Simulation summary

HgCuBa2TlO5 (I4mm, tetragonal) was studied in DFT (r2SCAN) (remark: not an altermagnet), where its maximum spin polarization of the current over all directions equals 0.00 %, its maximum altermagnetic spin splitting equals 0.00 eV and its average AM spin splitting equals 0.000 eV. Within r²SCAN+U, PtNi2O4 (P222_1, orthorhombic) (remark: not an altermagnet) is found to have a maximum spin polarization of the current over all directions of 0.00 %, a maximum altermagnetic spin splitting of 0.00 eV and an average AM spin splitting of 0.000 eV. Within DFT (r2SCAN), Mn2Ba2O5 (Ama2, orthorhombic) (remark: not an altermagnet) is found to have a maximum spin polarization of the current over all directions of 0.00 %, a maximum altermagnetic spin splitting of 0.00 eV and an average AM spin splitting of 0.000 eV.